Calculated properties

Cu2MnGeTe2S2 (C2, monoclinic), at 300 K by DFT-r2SCAN => lattice thermal conductivity 4.6 W/(m K), isotopically pure lattice thermal conductivity 4.7 W/(m K), lattice thermal conductivity in 100 nm grains 2.2 W/(m K), lattice thermal diffusivity 2.8 mm²/s, isochoric heat capacity 1.68 MJ/(m³ K), heat capacity weighted anharmonic linewidth percent of frequency 2.4
LaCuSeS (P21/c) by DFT-r2SCAN => mean longitudinal polar phonon 26 meV
LaCo2Cu (Pmmn) by DFT-r2SCAN => energy of formation 0.03 eV per atom
AgGeIrO6 (C2/c, monoclinic) by DFT-r2SCAN => elastic constant (C11) 281 GPa, elastic constant (C12) 141 GPa, elastic constant (C13) 65.0 GPa, elastic constant (C22) 259 GPa, elastic constant (C23) 57.4 GPa, elastic constant (C33) 109 GPa